DFT results

* Y2ScGaC [P4/mmm, #123]: r2SCAN meta-GGA energy above hull (E_hull) 19 meV per atom, cohesive energy (E_coh) 5.19 eV/atom, density of states at the Fermi energy 0.13 per eV per atom, unrenormalized Sommerfeld coefficient γ0 1.50 mJ/(mol K²), calculated density 4.77 g/cm3
* La2RhIrGe2 [Pmc21, #26]: r2SCAN meta-GGA energy above hull (E_hull) 49 meV per atom, cohesive energy (E_coh) 5.61 eV/atom, density of states at the Fermi energy 0.51 per eV per atom, unrenormalized Sommerfeld coefficient γ0 7.20 mJ/(mol K²), calculated density 9.57 g/cm3, formation energy E_f calculated with spin–orbit coupling (SOC) -0.912 eV/atom
* La3Rh4Sb4 [Immm, #71]: r2SCAN meta-GGA energy above hull (E_hull) 13 meV per atom, cohesive energy (E_coh) 4.99 eV/atom, density of states at the Fermi energy 0.45 per eV per atom, unrenormalized Sommerfeld coefficient γ0 11.7 mJ/(mol K²), calculated density 8.43 g/cm3, formation energy E_f calculated with spin–orbit coupling (SOC) -1.014 eV/atom
* HfZrGe2O8 [I-4m2, #119]: r2SCAN meta-GGA isochoric heat capacity CV at T = 50 K 25 J/(mol K), isochoric heat capacity CV at T = 100 K 88 J/(mol K), isochoric heat capacity CV at T = 200 K 173 J/(mol K), isochoric heat capacity CV at T = 298 K 217 J/(mol K), isochoric heat capacity CV at T = 600 K 271 J/(mol K), isochoric heat capacity CV at T = 1000 K 288 J/(mol K)
* Nd2AlGe6 [C2/m, #12]: r2SCAN meta-GGA energy above hull (E_hull) 21 meV per atom, density of states at the Fermi energy 0.24 per eV per atom, unrenormalized Sommerfeld coefficient γ0 5.13 mJ/(mol K²), calculated density 6.54 g/cm3
* MgMo2Ir3 [P4/mmm, #123]: r2SCAN meta-GGA energy above hull (E_hull) 19 meV per atom, cohesive energy (E_coh) 6.07 eV/atom, density of states at the Fermi energy 0.59 per eV per atom, unrenormalized Sommerfeld coefficient γ0 8.34 mJ/(mol K²), calculated density 14.78 g/cm3, formation energy E_f calculated with spin–orbit coupling (SOC) -0.336 eV/atom
* RuAl [P4/mmm, #123]: PBEsol+DMFT Sommerfeld parameter γ 4.596 mJ/(mol K²)
* MgAg3Ga [P21/c, #14]: r2SCAN meta-GGA energy above hull (E_hull) 26 meV per atom, cohesive energy (E_coh) 2.71 eV/atom, density of states at the Fermi energy 0.27 per eV per atom, unrenormalized Sommerfeld coefficient γ0 3.20 mJ/(mol K²), calculated density 8.02 g/cm3
* Bi2MnRuO8 [Cmmm, #65]: r2SCAN+U energy above hull (E_hull) 141 meV per atom, density of states at the Fermi energy 0.16 per eV per atom, unrenormalized Sommerfeld coefficient γ0 4.4 mJ/(mol K²), calculated density 7.78 g/cm3, formation energy E_f calculated with spin–orbit coupling (SOC) -1.207 eV/atom
* Fe5Al4Ge [P4/mmm]: PBEsol+DMFT Sommerfeld parameter γ 47.60 mJ/(mol K²)
* TaV3N3 [C2/m, #12]: PBEsol+DMFT Sommerfeld parameter γ 15.771 mJ/(mol K²)
* AgAuO2 [Pmmm, #47]: r2SCAN meta-GGA energy above hull (E_hull) 60 meV per atom, cohesive energy (E_coh) 3.16 eV/atom, density of states at the Fermi energy 0.17 per eV per atom, unrenormalized Sommerfeld coefficient γ0 1.64 mJ/(mol K²), calculated density 9.23 g/cm3, formation energy E_f calculated with spin–orbit coupling (SOC) -0.186 eV/atom
* Mg2ZrPd [Cmcm]: r2SCAN meta-GGA energy above hull (E_hull) 79 meV per atom, cohesive energy (E_coh) 3.63 eV/atom, density of states at the Fermi energy 0.61 per eV per atom, unrenormalized Sommerfeld coefficient γ0 5.80 mJ/(mol K²), calculated density 5.16 g/cm3
* LaCuSi3 [I4mm, #107]: r2SCAN, harmonic, at constant volume harmonic vibrational heat capacity at 298 K calculated with r2SCAN 114.5 J/(mol K)
* LaGdO2 [R-3m, #166]: r2SCAN meta-GGA energy above hull (E_hull) 32 meV per atom, cohesive energy (E_coh) 6.47 eV/atom, density of states at the Fermi energy 0.27 per eV per atom, unrenormalized Sommerfeld coefficient γ0 2.60 mJ/(mol K²), calculated density 8.55 g/cm3
* Ti3Ag3Pt2 [R-3m, #166]: PBEsol+DMFT Sommerfeld parameter γ 32.752 mJ/(mol K²)
* Ca2Ta2O7 [Fd-3m, #227], element: Ca: r2SCAN, harmonic, at constant volume harmonic vibrational heat capacity at 298 K calculated with r2SCAN 214 J/(mol K)
* Co3Ir5 [C2/c, #15]: r2SCAN meta-GGA energy above hull (E_hull) 42 meV per atom, cohesive energy (E_coh) 6.18 eV/atom, density of states at the Fermi energy 0.89 per eV per atom, unrenormalized Sommerfeld coefficient γ0 16.80 mJ/(mol K²), calculated density 17.97 g/cm3, formation energy E_f calculated with spin–orbit coupling (SOC) 0.036 eV/atom
* Li2SeO4·H2O [P21]: r2SCAN meta-GGA isochoric heat capacity CV at T = 50 K 30 J/(mol K), isochoric heat capacity CV at T = 100 K 65 J/(mol K), isochoric heat capacity CV at T = 200 K 122 J/(mol K), isochoric heat capacity CV at T = 298 K 158 J/(mol K), isochoric heat capacity CV at T = 600 K 205 J/(mol K), isochoric heat capacity CV at T = 1000 K 223 J/(mol K)
* Hf2TiC3 [I4/mmm, #139]: PBEsol+DMFT Sommerfeld parameter γ 1.920 mJ/(mol K²)
* RuCoAl [Cmcm, #63], biaxial ε∥ = +0.8%, (001) plane: PBEsol+DMFT Sommerfeld parameter γ 47.34 mJ/(mol K²)
* breyite (CaSiO3) [P-1, #2]: r2SCAN meta-GGA isochoric heat capacity CV at T = 50 K 10.0 J/(mol K), isochoric heat capacity CV at T = 100 K 33.0 J/(mol K), isochoric heat capacity CV at T = 200 K 65.5 J/(mol K), isochoric heat capacity CV at T = 298 K 84.5 J/(mol K), isochoric heat capacity CV at T = 600 K 110.0 J/(mol K), isochoric heat capacity CV at T = 1000 K 118.5 J/(mol K); vs lab value: heat capacity 86.5 J/(mol K) (wollastonite, 292 to 324 K, mean over 19-51 C, natural mineral)
* TaPtGa [F-43m, #216]: r2SCAN meta-GGA isochoric heat capacity CV at T = 50 K 20.1 J/(mol K), isochoric heat capacity CV at T = 100 K 48.9 J/(mol K), isochoric heat capacity CV at T = 200 K 66.6 J/(mol K), isochoric heat capacity CV at T = 298 K 71.1 J/(mol K), isochoric heat capacity CV at T = 600 K 73.8 J/(mol K), isochoric heat capacity CV at T = 1000 K 74.4 J/(mol K)
* VPt3 [Pm-3m, #221]: PBEsol+DMFT Sommerfeld parameter γ 40.52 mJ/(mol K²)